First-principles data

compound & symmetry & theory & remark & result \\
\hline
orthorhombic Ca$_{2}$MgTe$_{3}$ & Immm, orthorhombic & r²SCAN & - & hole effective mass m$_{h}$* harmonically averaged over directions 0.388 mₑ; polycrystalline shear modulus in the Voigt-Reuss-Hill approximation 26.73 GPa; Young's modulus E in the Hill approximation 66.32 GPa; VRH Poisson's ratio 0.240; aggregate compressional wave velocity V$_{P}$ 4.209 km/s \\
monoclinic Sn$_{4}$PtS$_{5}$Se$_{5}$ & Cm, monoclinic & optPBE-vdW & - & hole effective mass m$_{h}$* harmonically averaged over directions 0.487 mₑ \\
monoclinic Ba$_{2}$CaSiO & C2/m, monoclinic & HLE16 & doubtful: the gap is so narrow that the bands may be inverted & hole effective mass m$_{h}$* harmonically averaged over directions 0.403 mₑ \\
Sr3CaO4 & Pm-3m & r²SCAN & - & hole effective mass m$_{h}$* harmonically averaged over directions 0.928 mₑ \\